Computed values

According to SevenNet-0 (machine-learned potential), Ag2Te (silver telluride) in No. 64 has a unit cell volume of 293.8 Å³ and a number of formula units Z of 4.

At the PBEsol level, BaMn2As2 (barium manganese arsenide) in No. 139 shows a unit cell volume (Z = 2) of 209.3 Å³.

At the r²SCAN level, MoCrSi2 in P21 shows a conventional cell volume of 105.5 Å³, a number of formula units Z of 2 and a volume per atom of 13.19 Å³.

At the r2SCAN+rVV10 level, CuSe2O5 in C2/c shows a conventional cell volume (Z = 4) of 433.3 Å³ and a volume per atom of 13.54 Å³.

At the vdW-DF2 level, CoSiP2 in No. 5 shows a unit-cell volume of 143.3 Å³ and a number of atoms in the cell of 8.

According to r2SCAN+rVV10, CdOH in No. 12 has a unit cell volume of 160.0 Å³ and a number of formula units Z of 4.

At the r²SCAN level, TiZr2N in C2/m shows a unit cell volume (8 atoms) of 135.5 Å³ and a volume per atom of 16.94 Å³.

According to r²SCAN, YPt intermetallic in No. 221 has a unit cell volume of 42.22 Å³ and a number of formula units Z of 1.

According to r²SCAN, Zn2Cd2SSe2Te in No. 1 has a volume of the conventional unit cell of 209.0 Å³, a number of formula units Z of 1 and a volume per atom of 26.12 Å³.

According to SevenNet-l3i5 (machine-learned potential), LiBiTi2O6 (lithium bismuth titanium oxide) in No. 146 has a cell volume V (hexagonal axes, Z = 3) of 353.7 Å³.

At the SevenNet-0 (machine-learned potential) level, OsSb2 in Pnnm shows a unit-cell volume (6 atoms) of 133.6 Å³.

At the vdW-DF-cx level, huntite-type GdFe3(BO3)4 shows a cell volume (hexagonal axes, 60 atoms) of 601.2 Å³.

According to r²SCAN, TmMg3Au2 intermetallic in No. 189 has a unit cell volume (Z = 3) of 371.3 Å³.

According to PBEsol, ordered Ge0.875Sn0.125 in No. 8 has a unit cell volume (16 atoms) of 387.7 Å³.

At the SevenNet-0 (machine-learned potential) level, monoclinic Cu2SnS3 shows a cell volume of 490.7 Å³, a number of formula units Z of 4 and a volume per atom of 20.45 Å³.

At the r²SCAN level, MgPd5Ga2 intermetallic in No. 139 shows a unit cell volume of 237.5 Å³ and a number of atoms in the cell of 16.

According to HSE06+D3(BJ), PbCdBr2I2 in No. 12 has a unit cell volume (12 atoms) of 410.9 Å³ and a volume per atom of 34.24 Å³.

At the r²SCAN level, In2HfO5 in Pnma shows a unit cell volume of 409.6 Å³, a number of atoms in the cell of 32 and a volume per atom of 12.80 Å³.

At the r²SCAN level, BaZrO2 (barium zirconium oxide) in No. 99 shows a volume of the conventional unit cell (Z = 19) of 1521 Å³.

According to PET-OMat-S (machine-learned potential), ordered In0.5Al0.5Zr3 in No. 123 has a unit cell volume of 173.4 Å³ and a number of atoms in the cell of 8.

At the r²SCAN level, Ni8GeSi7 in P-1 shows a volume of the conventional unit cell of 386.2 Å³ and a number of formula units Z of 2.

At the HSE06+D3 level, ordered Sn0.25Si0.75AsS in No. 1 shows a conventional cell volume of 302.3 Å³, a number of atoms in the cell of 12 and a volume per atom of 25.19 Å³.

According to revPBE+D3, Fe2TiO4 in Imma (remark: D3 may have made this false) has a conventional cell volume of 296.8 Å³ and a number of formula units Z of 4.

According to MACE-MPA-0 (machine-learned potential), Y2CuZnSb2O2 in No. 115 has a unit-cell volume of 156.6 Å³ and a number of atoms in the cell of 8.

According to r²SCAN, AgTaO3 (silver tantalum oxide) in No. 167 has a unit cell volume (hexagonal axes) of 363.3 Å³, a number of formula units Z of 6 and a volume per atom of 12.11 Å³.

At the PET-OMAD-S (machine-learned potential) level, Zr2CSi in No. 26 shows a unit-cell volume (Z = 2) of 114.5 Å³.

According to r²SCAN, Sr2Ca2SbBiO in No. 107 has a unit-cell volume of 395.5 Å³ and a number of atoms in the cell of 14.

At the r²SCAN level, TiVNi2Si4 (titanium vanadium nickel silicide) in No. 139 shows a unit cell volume of 193.9 Å³, a number of formula units Z of 2 and a volume per atom of 12.12 Å³.

At the r²SCAN level, PdAg4Sn intermetallic in No. 12 shows a unit cell volume (Z = 2) of 212.1 Å³ and a volume per atom of 17.67 Å³.

According to PBE+D3(BJ), Au4Ge3 in R-3m has a unit cell volume (hexagonal axes) of 388.5 Å³, a number of formula units Z of 3 and a volume per atom of 18.50 Å³.

According to PBEsol, NH4Cl phase III has a unit cell volume (6 atoms) of 54.12 Å³.

At the PBEsol level, ZrRuCoGa intermetallic in No. 131 shows a volume of the unit cell of 114.1 Å³ and a number of formula units Z of 2.